Calculated properties

Crystal  Symmetry  Functional  Remark  Result
Hf₂Zr₂Pt₃Au  No. 25  PBEsol  -  unit cell volume (8 atoms) 147.9 Å³
Pt₃SeS₅  No. 146  HSE06+D3(BJ)  doubtful: it relaxed to a cell whose proportions differ from the given one's by over 8%  unit cell volume (hexagonal axes, Z = 3) 467.8 Å³
Zn₆S₂TeSe₃  No. 1  PET-MAD-S 1.6 (machine-learned potential)  -  unit cell volume (12 atoms) 270.1 Å³
BaLaCuS₃  No. 63  r2SCAN+rVV10  -  unit cell volume 595.0 Å³; number of formula units Z 4
La₃Zn₄I  No. 166  r2SCAN  -  unit cell volume (hexagonal axes, 24 atoms) 638.4 Å³
Cs2BeSiO4  F-43m  r2SCAN+rVV10  -  volume of the conventional unit cell 457.0 Å³; number of formula units Z 4; volume per atom 14.28 Å³
Hf₆FeSe₂  No. 189  MACE-MPA-0 (machine-learned potential)  -  unit cell volume 171.1 Å³; number of atoms in the cell 9
BaSrMg₂In₆  No. 21  r2SCAN  -  unit-cell volume 574.7 Å³; number of atoms in the cell 20
Ba₃SiO  No. 74  MACE-MPA-0+D3(BJ) (machine-learned potential)  -  cell volume V 604.1 Å³; number of atoms in the cell 20
Ga2AlBAs4  R3m  rMS-RPBEl  -  cell volume (hexagonal axes, 24 atoms) 503.3 Å³
MoCr4Pt  F-43m  r2SCAN  -  unit cell volume 305.8 Å³; number of atoms in the cell 24
monoclinic ZrO₂  -  PET-OMAD-S (machine-learned potential)  -  unit cell volume (Z = 4) 139.3 Å³; volume per atom 11.61 Å³
CrIr₂Ag  No. 123  r2SCAN  -  volume of the conventional unit cell 58.92 Å³; number of atoms in the cell 4
InGaAlP₃  No. 156  GFN1-xTB (tight binding)  -  cell volume V 138.6 Å³; number of atoms in the cell 6
PtAgCuAl  No. 47  PET-OMat-S (machine-learned potential)  -  cell volume 59.00 Å³; number of formula units Z 1; volume per atom 14.75 Å³
VW₂N₃  No. 187  rSCAN  -  unit cell volume 57.95 Å³; number of formula units Z 1
Sr₃(AsO₄)₂  No. 166  r2SCAN+rVV10  -  volume of the unit cell (hexagonal axes, 39 atoms) 534.7 Å³
MgY₂SiN₄  No. 121  r2SCAN+D3(BJ)-ATM  -  cell volume V (Z = 2) 227.5 Å³; volume per atom 14.22 Å³
KCaSbI₆  No. 149  MACE-MPA-0+D3(BJ) (machine-learned potential)  -  volume of the conventional unit cell 397.0 Å³; number of atoms in the cell 9
MnRh₄Al₅  No. 123  r2SCAN  -  volume of the unit cell 133.3 Å³; number of atoms in the cell 10; volume per atom 13.33 Å³
Li2HfCl6  R-3  HSE06+D3  -  unit cell volume (hexagonal axes, Z = 3) 620.5 Å³; volume per atom 22.98 Å³
ScHfSnN  P63mc  MACE-MPA-0 (machine-learned potential)  -  volume of the conventional unit cell (8 atoms) 135.5 Å³; volume per atom 16.93 Å³
BaSc₂Zr  No. 187  PET-OMat-S (machine-learned potential)  -  unit cell volume (4 atoms) 117.3 Å³
AsS2  R-3m  HSE06+D3(BJ)  -  unit cell volume (hexagonal axes) 344.4 Å³; number of formula units Z 6
LiPbBr₃  No. 221  PBEsol  -  unit cell volume 199.0 Å³; number of atoms in the cell 5
IrTeCl  No. 156  PET-MAD-S 1.6+D3(BJ) (machine-learned potential)  -  conventional cell volume (3 atoms) 70.23 Å³
HoFeO3  Pnma  r2SCAN  -  unit-cell volume (Z = 4) 221.6 Å³
Li2BeF4  R-3  HSE06  -  volume of the unit cell (hexagonal axes) 1375 Å³; number of atoms in the cell 126; volume per atom 10.91 Å³
GaAlS₃  No. 36  HSE06+D3  -  volume of the unit cell 375.8 Å³; number of atoms in the cell 20
MgCdO2  P4/mmm  r2SCAN  -  cell volume 46.53 Å³; number of formula units Z 1
K₂PdCl₄  No. 123  PBEsol  -  unit cell volume (7 atoms) 199.7 Å³
MgZn₂In₄Al₃SnSbN₁₂  No. 1  r2SCAN+rVV10  -  cell volume 314.2 Å³; number of formula units Z 1; volume per atom 13.09 Å³